- B1 BaSe: MS2 lattice constant a 6.623 Å; vs lab value: a = 6.6 Å (cubic, 298 K)
- CsKMg<sub>2</sub>P<sub>2</sub> [P4mm]: r2SCAN lattice constant a 4.469 Å, lattice constant c 8.279 Å, density 2.838 g/cm³, mean distance to the nearest neighbour 2.915 Å
- Pt<sub>2</sub>Ge<sub>2</sub>TeSe [P2<sub>1</sub>], ε_[010] = -1%, uniaxial: HSE06 lattice constant a 6.163 Å, lattice constant b 6.093 Å, lattice constant c 6.165 Å, density 10.65 g/cm³, mean distance to the nearest neighbour 2.509 Å, shortest distance from Te to its first shell of neighbours 2.607 Å
- CaC<sub>2</sub> [I4/mmm]: r2SCAN lattice constant a 3.864 Å, lattice constant c 6.389 Å; vs lab value: a = 3.87, c = 6.37 Å (C11, CaC2 type, form stable below 480 C)